r²SCAN run on V2NiPt9 [P4/mmm] finished: density of states at the Fermi level with spin-orbit coupling = 0.92 per eV per atom, E_coh (SOC) = 5.40 eV/atom